NaCrMn3O8 (space group P-1, No. 2) / DFT (PBEsol) / volume of the conventional unit cell (13 atoms) 158.8 Å³ / volume per atom 12.22 Å³
BC8 Ge / MACE-MPA-0 (machine-learned potential) / unit-cell volume 347.3 Å³ / number of atoms in the cell 16